crystal, space group, functional, result
SrLaMgZn, F-43m, DFT-r2SCAN, C11 48.9 GPa; C12 23.6 GPa; C44 26.0 GPa
ScAl3N4, Cm, DFT-r2SCAN, C11 296 GPa; C12 121 GPa; C13 120 GPa; C22 340 GPa; C23 125 GPa; C33 330 GPa